Simulation summary

tetragonal rubidium cesium magnesium chloride (RbCsMgCl₄) (No. 107); GGA-PBEsol; volume of the conventional unit cell: 412.6 Å³; number of formula units Z: 2; volume per atom: 29.47 Å³
AgCu2AsTe4 (I-4); r2SCAN+rVV10; volume of the conventional unit cell (Z = 2): 442.2 Å³
Fr4RbAu5 (I4/m); r²SCAN; volume of the conventional unit cell (20 atoms): 966.8 Å³; volume per atom: 48.34 Å³
Nb2V3Al (P63/mmc); PET-MAD-S 1.6 (machine-learned potential); volume of the conventional unit cell: 185.5 Å³; number of atoms in the cell: 12
monoclinic intermetallic Sr₂ZnGa₂ (No. 12); r²SCAN; volume of the conventional unit cell (20 atoms): 525.2 Å³
RbLuTe2 (R-3m); r2SCAN+rVV10; volume of the conventional unit cell (hexagonal axes, 12 atoms): 425.5 Å³; volume per atom: 35.46 Å³
B2 RuHf; GGA-PBEsol; volume of the conventional unit cell: 32.87 Å³; number of formula units Z: 1; volume per atom: 16.44 Å³
tetragonal I1 Re1 Se1 (No. 119); optB86b-vdW; volume of the conventional unit cell (Z = 8): 576.2 Å³
tetragonal yttrium scandium vanadium oxide (YScV₂O₈) (No. 82); MS-PBEl; volume of the conventional unit cell: 274.4 Å³; number of atoms in the cell: 24; volume per atom: 11.43 Å³
CdGeP₂ chalcopyrite; GGA-PBEsol; volume of the conventional unit cell (16 atoms): 353.8 Å³; volume per atom: 22.11 Å³
hexagonal titanium tungsten aluminum carbide (Ti₂W₂AlC₃) (No. 187); r²SCAN; volume of the conventional unit cell: 93.60 Å³; number of atoms in the cell: 8
orthorhombic Al1 In3 N3 Sb1 (No. 25); PET-OMAD-S (machine-learned potential); volume of the conventional unit cell: 142.4 Å³; number of formula units Z: 1; volume per atom: 17.81 Å³
hexagonal yttrium gold oxide (YAuO₂) (No. 194); GGA-PBEsol; volume of the conventional unit cell: 129.3 Å³; number of formula units Z: 2; volume per atom: 16.17 Å³
triclinic cerium hafnium oxide (CeHf₇O₁₆) (No. 1); HSE; volume of the conventional unit cell: 274.8 Å³; number of atoms in the cell: 24
rhombohedral scandium nitride (Sc₄N₃) (No. 166); r²SCAN; volume of the conventional unit cell (hexagonal axes, 21 atoms): 280.8 Å³
orthorhombic As1 Cs1 In1 Sb3 (No. 62); r²SCAN; volume of the conventional unit cell (Z = 4): 872.6 Å³; volume per atom: 36.36 Å³
trigonal Ge5 Pb1 Sn6 (No. 156); PET-MAD-S 1.6 (machine-learned potential); volume of the conventional unit cell (12 atoms): 369.4 Å³
rhombohedral beryllium zinc telluride (Be₃Zn₂Te₅) (No. 160); r2SCAN+rVV10; volume of the conventional unit cell (hexagonal axes): 740.8 Å³; number of atoms in the cell: 30
cubic Hf5 N8 Si1 (No. 216); GGA-PBEsol; volume of the conventional unit cell (56 atoms): 681.4 Å³
Cs4CdSbAs (R3m); r²SCAN; volume of the conventional unit cell (hexagonal axes): 1099 Å³; number of atoms in the cell: 21
cubic lanthanum tin antimonide (La₆SnSb) (No. 225); r2SCAN+rVV10; volume of the conventional unit cell (Z = 4): 994.9 Å³; volume per atom: 31.09 Å³
rocksalt HgPo; r2SCAN+rVV10; volume of the conventional unit cell (8 atoms): 238.5 Å³
tetragonal palladium lead phosphide (Pd₅PbP) (No. 123); r²SCAN; volume of the conventional unit cell (Z = 1): 112.8 Å³; volume per atom: 16.12 Å³
monoclinic Pb3 S1 Se3 Zn1 (No. 8); MACE-MPA-0 (machine-learned potential); volume of the conventional unit cell (Z = 2): 465.2 Å³; volume per atom: 29.08 Å³